{"compound": "trigonal cadmium chloride (CdCl2)", "space_group": "P-3m1", "method": "r²SCAN+D3(BJ)", "unit cell volume (Z = 1) [Å³]": 74.49}
{"compound": "tetragonal Sn2Cd2Se3Te", "space_group": "P4/mmm", "method": "DFT-r2SCAN", "unit cell volume [Å³]": 210.8, "number of formula units Z": 1, "volume per atom [Å³]": 26.35}
{"compound": "rhombohedral sodium cadmium tin chloride (Na2CdSnCl6)", "space_group": "R3", "method": "DFT-PBEsol", "unit cell volume (hexagonal axes) [Å³]": 772.3, "number of formula units Z": 3, "volume per atom [Å³]": 25.74}
{"compound": "Sb5Se5S2", "space_group": "C2/m", "method": "DFT-r2SCAN", "unit cell volume [Å³]": 677.0, "number of formula units Z": 2}
{"compound": "tetragonal calcium cobalt ruthenium germanide (CaCoRuGe2)", "space_group": "I-4m2", "method": "DFT-PBEsol", "unit cell volume (Z = 2) [Å³]": 168.4}
{"compound": "orthorhombic intermetallic Y2Ru2Zn", "space_group": "Immm", "method": "WC", "unit cell volume [Å³]": 194.2, "number of formula units Z": 2}
{"compound": "tetragonal BaCuTeF", "space_group": "P4/nmm", "method": "AM05", "unit cell volume [Å³]": 178.6, "number of formula units Z": 2}
{"compound": "rhombohedral magnesium cadmium selenide (MgCdSe2)", "space_group": "R3m", "method": "PET-OMAD-S (machine-learned potential)", "unit cell volume (hexagonal axes) [Å³]": 325.8, "number of formula units Z": 3}
{"compound": "tetragonal intermetallic Ti2Ag", "space_group": "I4/mmm", "method": "DFT (LDA)", "unit cell volume (6 atoms) [Å³]": 96.07}
{"compound": "monoclinic Hf4ZrS8Te2", "space_group": "C2/m", "method": "rVV10", "unit cell volume [Å³]": 755.4, "number of formula units Z": 2}
{"compound": "CoNi3Ge2", "space_group": "P-1", "method": "DFT-r2SCAN", "unit cell volume (Z = 2) [Å³]": 143.6}
{"compound": "CuZr2S4", "space_group": "Fd-3m", "method": "DFT-r2SCAN", "unit cell volume (Z = 8) [Å³]": 1126, "volume per atom [Å³]": 20.11}
{"compound": "hexagonal lead selenide (PbSe)", "space_group": "P6_3/mmc", "method": "MACE-MPA-0 (machine-learned potential)", "unit cell volume [Å³]": 121.9, "number of formula units Z": 2, "volume per atom [Å³]": 30.47}
{"compound": "orthorhombic ordered InP0.75As0.25", "space_group": "Amm2", "method": "DFT-PBEsol", "unit cell volume (16 atoms) [Å³]": 417.0}
{"compound": "Pb2SnSe2Te", "space_group": "P-3m1", "method": "DFT-PBEsol", "unit cell volume [Å³]": 175.6, "number of formula units Z": 1}
{"compound": "AuIn15Se16S8", "space_group": "Cm", "method": "r²SCAN+rVV10", "unit cell volume [Å³]": 2566, "number of atoms in the cell": 80, "volume per atom [Å³]": 32.07}
{"compound": "Nd4Cu5O11", "space_group": "C2/m", "method": "r²SCAN+U", "unit cell volume [Å³]": 1017, "number of formula units Z": 4, "volume per atom [Å³]": 12.71}
{"compound": "FeTe2", "space_group": "Pa-3", "method": "r²SCAN+rVV10", "unit cell volume [Å³]": 283.7, "number of atoms in the cell": 12}
{"compound": "orthorhombic NiSO4", "space_group": "Cmcm", "method": "PET-OMat-S (machine-learned potential)", "unit cell volume (Z = 4) [Å³]": 266.6}
{"compound": "hexagonal LaIr3GeSi", "space_group": "P6/mmm", "method": "PET-OMat-S (machine-learned potential)", "unit cell volume [Å³]": 210.6, "number of atoms in the cell": 12}
{"compound": "tetragonal BaTiO3", "method": "MACE-MPA-0 (machine-learned potential)", "unit cell volume [Å³]": 67.20, "number of formula units Z": 1}
{"compound": "α-quartz SiO2", "space_group": "P3121", "method": "non-SCC DFTB (tight binding)", "unit cell volume (Z = 3) [Å³]": 110.7, "volume per atom [Å³]": 12.30}
{"compound": "chalcopyrite CdGeAs2", "method": "DFT-PBEsol", "unit cell volume [Å³]": 399.7, "number of formula units Z": 4}
{"compound": "perovskite MgGeO3", "space_group": "Pnma", "method": "DFT-r2SCAN", "unit cell volume [Å³]": 183.4, "number of atoms in the cell": 20}
{"compound": "tetragonal lanthanum aluminum oxide (La3AlO)", "space_group": "P4/mmm", "method": "DFT-PBEsol", "unit cell volume [Å³]": 119.1, "number of formula units Z": 1}
{"compound": "hexagonal V2CAs", "space_group": "P6_3/mmc", "method": "PBE0", "unit cell volume [Å³]": 91.60, "number of formula units Z": 2}
{"compound": "tetragonal thulium iron germanide (TmFe2Ge2)", "space_group": "I4/mmm", "method": "DFT-r2SCAN", "unit cell volume (Z = 2) [Å³]": 162.9}
{"compound": "monoclinic magnesium hafnium zirconium nitride (Mg3HfZr2N6)", "space_group": "C2/m", "method": "DFT-PBEsol", "unit cell volume [Å³]": 269.3, "number of formula units Z": 2}
{"compound": "hexagonal calcium palladium oxide (CaPdO3)", "space_group": "P6_322", "method": "DFT (LDA)", "unit cell volume (10 atoms) [Å³]": 129.5}
{"compound": "perovskite CaMnO3", "space_group": "Pnma", "method": "r²SCAN+U", "unit cell volume (Z = 4) [Å³]": 206.0, "volume per atom [Å³]": 10.30}
{"compound": "tetragonal CrNbTe2O10", "space_group": "P4", "method": "DFT-PBEsol", "unit cell volume (14 atoms) [Å³]": 178.0}
{"compound": "K4SeSO6", "space_group": "P3m1", "method": "r²SCAN+D3(BJ)", "unit cell volume [Å³]": 215.7, "number of atoms in the cell": 12}